## AuAgYLa (space group Amm2)
DFT (r2SCAN) results
calculated band gap with SOC: 0.00 eV

## PtPu2 (space group Pnma)
DFT (r2SCAN) results
calculated band gap with SOC: 0.00 eV